ScNi2Pt (P4/mmm) by DFT-r2SCAN -> calculated E_gap 0.0 eV
OsInBa2O6 (Fm-3m) by DFT-HSE06 -> calculated E_gap 2.4 eV
TaGaCs2Se3S2 (C2) by r2SCAN+rVV10 -> calculated E_gap 0.7 eV
La12Co6Ga (Im-3) by DFT-r2SCAN -> calculated E_gap 0.0 eV